BaCaVF6 (P-31c) was studied in r2SCAN+U, where its shear modulus G equals 17.9 GPa, its E equals 48.6 GPa, its Poisson ratio equals 0.36, its density ρ equals 3.64 g/cm³, its bulk modulus of elasticity equals 56.5 GPa and its universal anisotropy equals 1.6.
Within DFT-r2SCAN, YPt2In7 (I4/mmm) is found to have a shear modulus G of 34.7 GPa, an E of 90.9 GPa, a Poisson ratio of 0.31, a density ρ of 9.17 g/cm³, a bulk modulus of elasticity of 79.5 GPa and a universal anisotropy of 0.09.
Within DFT-r2SCAN, Ti2MoNi (Fm-3m) is found to have a shear modulus G of 83.4 GPa, an E of 217 GPa, a Poisson ratio of 0.30, a density ρ of 7.24 g/cm³, a bulk modulus of elasticity of 179 GPa and a universal anisotropy of 0.14.
CuCo5Au6O12 (P-31m) was studied in r2SCAN+U, where its shear modulus G equals 69 GPa and its E equals 187 GPa.
Ba4Cu3ScO9 (Pm-3n) was studied in DFT-r2SCAN, where its shear modulus G equals 62.9 GPa, its E equals 161 GPa, its Poisson ratio equals 0.28, its density ρ equals 6.17 g/cm³, its bulk modulus of elasticity equals 124 GPa and its universal anisotropy equals 0.02.
LaPt2Cu3 (Cmmm) was studied in DFT-r2SCAN, where its shear modulus G equals 62.8 GPa, its E equals 165 GPa, its Poisson ratio equals 0.32, its density ρ equals 12.1 g/cm³, its bulk modulus of elasticity equals 150 GPa and its universal anisotropy equals 0.15.
Within r2SCAN+rVV10, La4GeSb2 (I-42d) is found to have a shear modulus G of 28.8 GPa, an E of 72.5 GPa, a Poisson ratio of 0.26, a density ρ of 6.58 g/cm³, a bulk modulus of elasticity of 49.7 GPa and a universal anisotropy of 0.24.
BaSrGa2Ge2 (P63/mmc) was studied in DFT-r2SCAN, where its shear modulus G equals 36.8 GPa, its E equals 87.9 GPa, its Poisson ratio equals 0.19, its density ρ equals 5.36 g/cm³, its bulk modulus of elasticity equals 47.2 GPa and its universal anisotropy equals 0.30.
Within r2SCAN+U, BaV10O17 (C2/c) is found to have a shear modulus G of 90 GPa and an E of 230 GPa.
Al5C3N (P6_3mc) was studied in DFT-r2SCAN, where its shear modulus G equals 124 GPa, its E equals 301 GPa, its Poisson ratio equals 0.22, its density ρ equals 3.02 g/cm³, its bulk modulus of elasticity equals 176 GPa and its universal anisotropy equals 0.13. When it is measured, the density is 3.039 g/cm³ (X-ray density, X-ray diffraction).
LaPt3 (R-3m) was studied in DFT-r2SCAN, where its shear modulus G equals 56.6 GPa, its E equals 153 GPa, its Poisson ratio equals 0.35, its density ρ equals 15.6 g/cm³, its bulk modulus of elasticity equals 171 GPa and its universal anisotropy equals 0.26.
Ta5CN4 (Amm2) was studied in DFT-r2SCAN, where its shear modulus G equals 235 GPa and its E equals 576 GPa.